| Crystal | Symmetry | System | Method | Remark | Result | experiment |
|---|---|---|---|---|---|---|
| In3Ni8Ag | R3m | on the lattice of AgCu8In3 | PBEsol+DMFT | - | γ 75.66 mJ/(mol K²) | - |
| Ga4InPt3Sr2 | P-4m2 | - | r2SCAN | - | E above hull 32 meV/atom; cohesion energy 4.25 eV/atom; DOS at E_F 0.48 per eV per atom; γ_bare 11.3 mJ/(mol K²); D_calc 9.29 g/cm3; formation energy with SOC -0.794 eV/atom | - |
| α-boron oxide (B2O3) | - | - | a learned potential, quasi-harmonic to first order, at constant pressure, on a structure that the potential relaxed and DFT didn't | - | C_p at room temperature (MLIP) 62.0 J/(mol K) | heat capacity 62.93 J/(mol K) (α (hexagonal), single crystal) |
| NaCrGe2O6 | C2/c | - | r²SCAN+U | - | phonon contribution to the entropy (T = 50 K) 8 J/(mol K); phonon contribution to the entropy (T = 100 K) 39 J/(mol K); phonon contribution to the entropy (T = 200 K) 113 J/(mol K); phonon contribution to the entropy (T = 298 K) 178 J/(mol K); phonon contribution to the entropy (T = 600 K) 323 J/(mol K); phonon contribution to the entropy (T = 1000 K) 443 J/(mol K) | - |
| Co10V2Y | Immm | - | r2SCAN | - | E above hull 50 meV/atom; cohesion energy 4.72 eV/atom; DOS at E_F 0.81 per eV per atom; γ_bare 25.0 mJ/(mol K²); D_calc 8.08 g/cm3 | - |
| MoHfB4 | Immm | - | PBEsol+DMFT | - | γ 3.816 mJ/(mol K²) | - |
| Sc3Mg2Ag4 | P-3m1 | - | r2SCAN | - | E above hull 41 meV/atom; cohesion energy 3.20 eV/atom; DOS at E_F 0.77 per eV per atom; γ_bare 16.38 mJ/(mol K²); D_calc 5.79 g/cm3 | - |
| MgSc4 | I4/mmm | - | r2SCAN | - | E above hull 27 meV/atom; cohesion energy 3.55 eV/atom; DOS at E_F 0.64 per eV per atom; γ_bare 7.60 mJ/(mol K²); D_calc 2.75 g/cm3 | - |
| Ca2FeAgN | P4/mmm | - | r2SCAN | - | E above hull 64 meV/atom; cohesion energy 3.81 eV/atom; DOS at E_F 0.77 per eV per atom; γ_bare 9.10 mJ/(mol K²); D_calc 4.56 g/cm3 | - |
| Ga3Cu2Hf2 | Cmcm | - | r2SCAN | - | E above hull 21 meV/atom; cohesion energy 4.56 eV/atom; DOS at E_F 0.22 per eV per atom; γ_bare 3.64 mJ/(mol K²); D_calc 10.31 g/cm3; formation energy with SOC -0.410 eV/atom | - |
| Ni2HfSi2 | I4/mmm | - | r2SCAN | - | frequency of the lowest Γ-point optical mode (negative values denote imaginary frequencies) 138.2 cm-1; direction-averaged CLTE at room temperature 8.931 10⁻⁶/K; Grüneisen coefficient at a temperature of 300 K 1.859; C_p at room temperature 111.60 J/(mol K); S(298.15 K) 132.05 J/(mol K) | - |
| Ga0.5Si0.3W0.2O1.95 glass | - | - | r²SCAN+rVV10 | a learned potential made the glass | phonon contribution to the entropy at room temperature 2.27 k_B per atom; vibrational zero-point energy 82.5 meV/atom | - |
| Sr4SnO6 | R-3c | - | r2SCAN | - | molar heat capacity at constant volume at 50 K 48 J/(mol K); molar heat capacity at constant volume at 100 K 119 J/(mol K); molar heat capacity at constant volume at 200 K 199 J/(mol K); molar heat capacity at constant volume at 298 K 233 J/(mol K); molar heat capacity at constant volume at 600 K 263 J/(mol K); molar heat capacity at constant volume at 1000 K 271 J/(mol K) | - |
| CuRhY | Cmcm | - | r2SCAN | - | E above hull 47 meV/atom; cohesion energy 5.03 eV/atom; DOS at E_F 0.44 per eV per atom; γ_bare 3.12 mJ/(mol K²); D_calc 7.94 g/cm3 | - |
| HfSc4Pb2O12 | P1 | - | r²SCAN, harmonic | - | upper-to-lower edge frequency ratio of the lowest phonon band gap (r2SCAN, 1 if no gap) 1; r2SCAN zero-point vibrational energy 63.8 meV/atom; r2SCAN phonon entropy S_ph(298 K) 374 J/(mol K) | - |
| Cu2K3Cl6 | Immm | - | r²SCAN+U+rVV10 | - | E above hull 17 meV/atom; DOS at E_F 0.09 per eV per atom; γ_bare 2.4 mJ/(mol K²); D_calc 2.79 g/cm3 | - |